Calculated properties

Task: estimate the DFT (r2SCAN) result for tetragonal NbAu$_4$ [I4/mmm].
Answer: conventional cell volume (Z = 2) 175.1 Å³

Task: estimate the r2SCAN-L result for trigonal GaSb$_2$BAs$_4$ [P3m1].
Answer: cell volume 205.3 Å³, number of formula units Z 1 and volume per atom 25.66 Å³

Q: What does DFT-PBEsol give for rhombohedral RbBiSe$_2$ [R$\bar{3}$m]?
A: The unit cell volume (hexagonal axes) is 376.4 Å³ and the number of formula units Z is 3.

Q: What does DFT-PBEsol give for rhombohedral AgRu [R$\bar{3}$m]?
A: The unit cell volume (hexagonal axes, Z = 3) is 88.94 Å³.

Q: What does PET-MAD-S 1.6 (machine-learned potential) give for monoclinic P$_3$Te$_2$S$_2$ [C2/m]?
A: The unit cell volume is 333.4 Å³ and the number of atoms in the cell is 14.

Task: estimate the DFT-PBEsol result for Ir3B2 [Fdd2].
Answer: cell volume 469.2 Å³ and number of formula units Z 8

Task: estimate the DFT (r2SCAN) result for La$_3$Al$_5$O$_{12}$ garnet.
Answer: unit cell volume 1907 Å³, number of atoms in the cell 160 and volume per atom 11.92 Å³

Q: What does PET-OMat-S (machine-learned potential) give for tetragonal ordered Mg$_{0.5}$Zn$_{0.5}$O [P$\bar{4}$m2]?
A: The cell volume (4 atoms) is 49.23 Å³ and the volume per atom is 12.31 Å³.

Task: estimate the r2SCAN+rVV10 result for hexagonal InAlO$_3$ [P6$_3$/mmc].
Answer: unit-cell volume (Z = 2) 108.0 Å³ and volume per atom 10.80 Å³

Q: What does DFT-PBEsol give for orthorhombic Fe$_2$MnNi$_4$ [Imm2] (remark: doubtful)?
A: The volume of the unit cell is 147.9 Å³ and the number of atoms in the cell is 14.

Task: estimate the DFT-PBEsol result for hexagonal Mo$_2$Cu$_3$Ni$_3$ [P$\bar{6}$m2].
Answer: unit cell volume 95.86 Å³ and number of formula units Z 1

Q: What does DFT (r2SCAN) give for monoclinic Ti$_3$Te$_2$Se$_2$ [C2/m]?
A: The unit cell volume is 319.1 Å³ and the number of formula units Z is 2.

Q: What does r2SCAN+rVV10 give for cubic TaRhSn [F$\bar{4}$3m]?
A: The unit cell volume is 231.5 Å³, the number of formula units Z is 4 and the volume per atom is 19.29 Å³.

Q: What does DFT (r2SCAN) give for monoclinic Zr$_8$O$_2$N$_3$ [C2/m]?
A: The volume of the unit cell (26 atoms) is 386.6 Å³ and the volume per atom is 14.87 Å³.

Task: estimate the PET-OMat-S (machine-learned potential) result for Pt2Mo-type VNi$_2$.
Answer: volume of the conventional unit cell (6 atoms) 68.49 Å³

Q: What does r2SCAN+U give for cubic Li$_6$Mn$_4$TeF$_{12}$ [I$\bar{4}$3m]?
A: The unit-cell volume (Z = 2) is 711.2 Å³.

Q: What does DFT (r2SCAN) give for tetragonal HfTiAuCu [P4mm]?
A: The cell volume is 66.88 Å³ and the number of atoms in the cell is 4.

Q: What does DFT (r2SCAN) give for hexagonal LaNiP [P6$_3$/mmc]?
A: The conventional cell volume is 114.8 Å³, the number of atoms in the cell is 6 and the volume per atom is 19.14 Å³.

Task: estimate the DFT (r2SCAN) result for Co2Pt2IrAl [P4mm].
Answer: unit-cell volume (6 atoms) 80.49 Å³

Task: estimate the SevenNet-0 (machine-learned potential) result for rock-salt InN [Fm-3m].
Answer: unit cell volume 104.6 Å³, number of formula units Z 4 and volume per atom 13.07 Å³

Q: What does DFT-PBEsol give for InCu5Sn2 [Pmm2]?
A: The volume of the conventional unit cell is 127.1 Å³ and the number of formula units Z is 1.

Task: estimate the DFT (r2SCAN) result for alpha-BeO.
Answer: unit-cell volume 27.52 Å³ and number of atoms in the cell 4

Q: What does r2SCAN+rVV10 give for monoclinic Sc$_6$SbSe$_5$ [C2/m]?
A: The unit cell volume (24 atoms) is 503.3 Å³.

Task: estimate the PET-OMat-S (machine-learned potential) result for tetragonal Ag$_4$RhNi [I422].
Answer: cell volume 202.2 Å³, number of formula units Z 2 and volume per atom 16.85 Å³